Calculated properties

Crystal & Symmetry & Method & Remark & Result \\
\hline
hexagonal SnYbLi & #187 & DFT (r2SCAN) & - & unit cell volume (9 atoms) 215.9 Å³ \\
monoclinic BiFe$_6$O$_{26}$P$_6$ & #6 & r2SCAN+U & - & unit cell volume 482.4 Å³; number of atoms in the cell 39 \\
tetragonal InMnSi & #129 & DFT (r2SCAN) & - & unit cell volume (Z = 2) 102.8 Å³ \\
AlB2-type YB$_2$ & #191 & LAK & - & unit cell volume (Z = 1) 36.96 Å³ \\
FeGa2Sn & P4/nmm & DFT (r2SCAN) & - & unit cell volume (Z = 20) 1424 Å³; volume per atom 17.80 Å³ \\
trigonal Mo$_3$TaS$_4$Se$_4$ & #156 & GFN1-xTB (tight binding) & doubtful: it relaxed to a cell whose proportions differ from the given one's by over 8% & unit cell volume (Z = 1) 223.7 Å³ \\
orthorhombic CdAlNi$_4$Ca$_4$ & #47 & PET-OMat-S (machine-learned potential) & - & unit cell volume 204.0 Å³; number of formula units Z 1 \\
monoclinic Ga$_2$PdSe$_4$ & #12 & r2SCAN+rVV10 & - & unit cell volume (Z = 2) 338.4 Å³ \\
rhombohedral TiTl$_2$LiCl$_6$ & #148 & DFT-PBEsol & - & unit cell volume (hexagonal axes, Z = 3) 699.6 Å³; volume per atom 23.32 Å³ \\
tetragonal TaHfSr$_2$O$_6$ & #123 & MACE-MPA-0 (machine-learned potential) & - & unit cell volume 137.8 Å³; number of atoms in the cell 10; volume per atom 13.78 Å³ \\
rhombohedral KCsClI & #160 & DFT (LDA) & - & unit cell volume (hexagonal axes) 453.5 Å³; number of formula units Z 3; volume per atom 37.79 Å³ \\
tetragonal MgBeO$_2$ & #122 & DFT-PBEsol & - & unit cell volume 145.1 Å³; number of formula units Z 4; volume per atom 9.068 Å³ \\
monoclinic WNb$_2$SiGe$_5$ & #5 & DFT (r2SCAN) & - & unit cell volume (Z = 2) 279.0 Å³; volume per atom 15.50 Å³ \\
hexagonal ordered GaSb$_{0.25}$As$_{0.75}$ & #186 & GFN1-xTB (tight binding) & - & unit cell volume 404.2 Å³; number of atoms in the cell 16 \\
orthorhombic Zn$_2$Ni$_2$SrBaGe$_4$ & #21 & DFT-PBEsol & - & unit cell volume 376.9 Å³; number of formula units Z 2 \\
rhombohedral GaYO$_3$ & #155 & DFT (LDA) & - & unit cell volume (hexagonal axes, Z = 6) 350.4 Å³; volume per atom 11.68 Å³ \\